DFT results

Pt2Cu5Au2 [C2/m] by r²SCAN -> avg. Bader vol. (Pt) 17.5 Å3, avg. Bader vol. (Cu) 10.8 Å3, avg. Bader vol. (Au) 17.2 Å3
BaPu2Se4 [Cmcm] by r2SCAN+rVV10 -> avg. Bader vol. (Ba) 27.4 Å3, avg. Bader vol. (Pu) 21.8 Å3, avg. Bader vol. (Se) 35.4 Å3
CaMg2Ag3 [P4/mmm] by r²SCAN -> avg. Bader vol. (Ca) 14.7 Å3, avg. Bader vol. (Mg) 6.7 Å3, avg. Bader vol. (Ag) 31.3 Å3
Ba2Rh3O9 [I23] by r²SCAN -> avg. Bader vol. (Ba) 24.8 Å3, avg. Bader vol. (Rh) 10.4 Å3, avg. Bader vol. (O) 13.1 Å3
SrAl7 [Fm-3m] by r²SCAN -> avg. Bader vol. (Sr) 16.3 Å3, avg. Bader vol. (Al) 19.5 Å3
ScAg6Zn5 [Cmmm] by r²SCAN -> avg. Bader vol. (Sc) 11.0 Å3, avg. Bader vol. (Ag) 18.9 Å3, avg. Bader vol. (Zn) 14.0 Å3
CaAu2GaAl [P4/nmm] by r²SCAN -> avg. Bader vol. (Ca) 14.4 Å3, avg. Bader vol. (Au) 30.3 Å3, avg. Bader vol. (Ga) 16.6 Å3, avg. Bader vol. (Al) 9.3 Å3
LuNi2B2C [I4/mmm] by r²SCAN -> avg. Bader vol. (Lu) 12.6 Å3, avg. Bader vol. (Ni) 11.6 Å3, avg. Bader vol. (B) 6.4 Å3, avg. Bader vol. (C) 13.7 Å3
YAg2Ge2 [I4/mmm] by r²SCAN -> avg. Bader vol. (Y) 16.9 Å3, avg. Bader vol. (Ag) 19.4 Å3, avg. Bader vol. (Ge) 21.2 Å3
Ca3Sn2N2 [I4/mmm] by r²SCAN -> avg. Bader vol. (Ca) 13.3 Å3, avg. Bader vol. (Sn) 32.7 Å3, avg. Bader vol. (N) 17.4 Å3
URhSb [F-43m] by r²SCAN -> avg. Bader vol. (U) 22.0 Å3, avg. Bader vol. (Rh) 21.0 Å3, avg. Bader vol. (Sb) 27.8 Å3
Pt7In3 [C2/m] by r²SCAN -> avg. Bader vol. (Pt) 17.9 Å3, avg. Bader vol. (In) 13.3 Å3
Mg5In8Sn [I-4] by r²SCAN -> avg. Bader vol. (Mg) 8.8 Å3, avg. Bader vol. (In) 35.2 Å3, avg. Bader vol. (Sn) 29.4 Å3
Ag4TeO5 [C2/c] by r²SCAN -> avg. Bader vol. (Ag) 17.5 Å3, avg. Bader vol. (Te) 8.9 Å3, avg. Bader vol. (O) 11.6 Å3
Ce2AsON [P3m1] by r²SCAN -> avg. Bader vol. (Ce) 17.7 Å3, avg. Bader vol. (As) 28.9 Å3, avg. Bader vol. (O) 12.9 Å3, avg. Bader vol. (N) 15.2 Å3
Zn2InTaN4 [Pmn2_1] by r²SCAN -> avg. Bader vol. (Zn) 10.9 Å3, avg. Bader vol. (In) 14.6 Å3, avg. Bader vol. (Ta) 11.8 Å3, avg. Bader vol. (N) 14.4 Å3
Ca4MgAu5 [P4/mmm] by r²SCAN -> avg. Bader vol. (Ca) 13.6 Å3, avg. Bader vol. (Mg) 6.4 Å3, avg. Bader vol. (Au) 32.4 Å3
Y2PdAu8 [Immm] by r²SCAN -> avg. Bader vol. (Y) 13.8 Å3, avg. Bader vol. (Pd) 16.2 Å3, avg. Bader vol. (Au) 21.5 Å3
BaMnGe [P4/nmm] by r²SCAN -> avg. Bader vol. (Ba) 31.0 Å3, avg. Bader vol. (Mn) 16.0 Å3, avg. Bader vol. (Ge) 33.7 Å3
V4WRh [C2/m] by r²SCAN -> avg. Bader vol. (V) 11.2 Å3, avg. Bader vol. (W) 18.5 Å3, avg. Bader vol. (Rh) 18.7 Å3
FeON [I4/mmm] by r²SCAN -> avg. Bader vol. (Fe) 8.2 Å3, avg. Bader vol. (O) 11.3 Å3, avg. Bader vol. (N) 12.1 Å3
LaPdAg2 [Cmcm] by r²SCAN -> avg. Bader vol. (La) 22.1 Å3, avg. Bader vol. (Pd) 20.7 Å3, avg. Bader vol. (Ag) 21.8 Å3
Hf2VGa2 [P4/mbm] by r²SCAN -> avg. Bader vol. (Hf) 15.9 Å3, avg. Bader vol. (V) 15.9 Å3, avg. Bader vol. (Ga) 20.8 Å3
C14 Laves phase NbFe2 by r²SCAN -> avg. Bader vol. (Nb) 15.1 Å3, avg. Bader vol. (Fe) 13.1 Å3
Y3PdAl3Sn2 [P-62m] by r²SCAN -> avg. Bader vol. (Y) 16.6 Å3, avg. Bader vol. (Pd) 29.9 Å3, avg. Bader vol. (Al) 15.8 Å3, avg. Bader vol. (Sn) 35.3 Å3
BaGaF5 [C2/c] by r²SCAN -> avg. Bader vol. (Ba) 25.1 Å3, avg. Bader vol. (Ga) 6.7 Å3, avg. Bader vol. (F) 16.6 Å3
ScPdCuSi2 [I-4m2] by r²SCAN -> avg. Bader vol. (Sc) 11.5 Å3, avg. Bader vol. (Pd) 18.9 Å3, avg. Bader vol. (Cu) 13.1 Å3, avg. Bader vol. (Si) 16.4 Å3
Mn2VSe6 [C2/m] by r2SCAN+rVV10 -> avg. Bader vol. (Mn) 10.0 Å3, avg. Bader vol. (V) 10.0 Å3, avg. Bader vol. (Se) 27.1 Å3
MgZn2Ti3O8 [C2/m] by r2SCAN+U -> avg. Bader vol. (Mg) 4.5 Å3, avg. Bader vol. (Zn) 10.8 Å3, avg. Bader vol. (Ti) 7.5 Å3, avg. Bader vol. (O) 12.9 Å3
K2AuAlCl6 [C2] by r2SCAN+rVV10 -> avg. Bader vol. (K) 21.4 Å3, avg. Bader vol. (Au) 35.8 Å3, avg. Bader vol. (Al) 4.5 Å3, avg. Bader vol. (Cl) 34.7 Å3
K3La3CeSe8 [R-3m] by r2SCAN+rVV10 -> avg. Bader vol. (K) 22.2 Å3, avg. Bader vol. (La) 22.4 Å3, avg. Bader vol. (Ce) 19.7 Å3, avg. Bader vol. (Se) 41.8 Å3
RhAgZn2 [P4/mmm] by r²SCAN -> avg. Bader vol. (Rh) 16.7 Å3, avg. Bader vol. (Ag) 17.4 Å3, avg. Bader vol. (Zn) 11.7 Å3